Simulation summary

Zn2Ga3RhO8 [R-3m], carriers: electrons; a thermal average over PBEsol's bands (fitted to HSE06's); n-type conductivity effective mass from HSE06 bands: 0.313 mₑ